According to DFT-HSE06, Ta₃Nb₈SbO₂₈F₄ (space group Cmmm, no. 65) has a unit cell volume of 1051 Å³ and a number of formula units Z of 2.

According to DFT (LDA), Re4Os5B (space group P-6m2) has a volume of the unit cell of 132.0 Å³, a number of formula units Z of 1 and a volume per atom of 13.20 Å³.

At the r²SCAN+rVV10 level, SbAsTe₃ (space group C2/m, no. 12) shows a unit cell volume of 629.0 Å³, a number of atoms in the cell of 20 and a volume per atom of 31.45 Å³.

According to r²SCAN+U, CuVO₄ (space group C2/c, no. 15) has a unit cell volume (24 atoms) of 357.6 Å³.

According to DFT-r2SCAN, Cr₅B (space group Cmcm, no. 63) has a volume of the conventional unit cell of 279.8 Å³ and a number of formula units Z of 4.

According to DFT-r2SCAN, calcium molybdate (space group I4₁/amd, no. 141) has a unit cell volume (24 atoms) of 357.3 Å³.

According to DFT-r2SCAN, Ba₄Sr (space group I4/m, no. 87) has a volume of the conventional unit cell of 650.7 Å³ and a number of formula units Z of 2.

According to PET-OMat-S (machine-learned potential), AuZnGa₄ (space group Pmn2₁, no. 31) has a unit cell volume (Z = 2) of 220.9 Å³ and a volume per atom of 18.41 Å³.

At the PET-MAD-S 1.6 (machine-learned potential) level, CaZn₂O₃ (space group P6₃mc, no. 186) shows a unit cell volume of 162.8 Å³ and a number of atoms in the cell of 12.

According to SevenNet-l3i5 (machine-learned potential), SrCaInN (space group Cmcm) has a unit cell volume of 387.6 Å³, a number of atoms in the cell of 16 and a volume per atom of 24.22 Å³.

At the SevenNet-0 (machine-learned potential) level, Sn₂SSe (space group P4/mmm, no. 123) shows a unit cell volume of 105.7 Å³ and a number of atoms in the cell of 4.

At the DFT-r2SCAN level, Zr₃₀In₅BBi₁₈ (space group P3̄1m, no. 162) shows a volume of the unit cell (54 atoms) of 1234 Å³ and a volume per atom of 22.85 Å³.